trigonal CaAg2S2 (P-3m1, No. 164) by LDA -> volume of the conventional unit cell 95.66 Å³, number of atoms in the cell 5, volume per atom 19.13 Å³
tetragonal Sr2PdCoSi2 (P-4m2, No. 115) by PBEsol -> conventional cell volume (Z = 1) 137.6 Å³, volume per atom 22.93 Å³
orthorhombic MoO3·H2O (Ama2, No. 40) by r2SCAN+rVV10 -> volume of the unit cell (28 atoms) 301.8 Å³
tetragonal InGaBi2 (I-42d, No. 122) by PET-MAD-S 1.6 (machine-learned potential) -> volume of the conventional unit cell 561.6 Å³, number of formula units Z 4
orthorhombic MgTcRuB2 (Pmc2_1, No. 26) by PBEsol -> volume of the conventional unit cell 105.0 Å³, number of formula units Z 2, volume per atom 10.50 Å³
tetragonal RbNbAsO5Cl (P4/nmm, No. 129) by MACE-MPA-0 (machine-learned potential) -> cell volume V 367.5 Å³, number of formula units Z 2
tetragonal PbNbNO2 (I4cm, No. 108) by SevenNet-0 (machine-learned potential) -> conventional cell volume 284.5 Å³, number of atoms in the cell 20
cubic Be3HgS4 (P-43m, No. 215) by LC-ωPBE -> unit cell volume 132.6 Å³, number of formula units Z 1, volume per atom 16.58 Å³
rhombohedral KRbCu2O3 (R-3m, No. 166) by MACE-MPA-0 (machine-learned potential) -> unit cell volume (hexagonal axes) 536.5 Å³, number of formula units Z 3
tetragonal Na6O2ClI (P4/mmm, No. 123) by PBE -> unit cell volume 199.8 Å³, number of atoms in the cell 10, volume per atom 19.98 Å³
In2TiTe3 (P21/m) by rev-vdW-DF2 -> unit cell volume 352.9 Å³, number of formula units Z 2
PtCu3 (Pmmm) by r2SCAN -> volume of the unit cell (Z = 1) 50.28 Å³